Simulation summary

[r²SCAN+rVV10] Cs2In2O3 (P213): conventional cell volume = 631.1 Å³, number of formula units Z = 4
[MS-B86bl] RuPt intermetallic (P-3m1, no. 164): conventional cell volume (Z = 2) = 57.03 Å³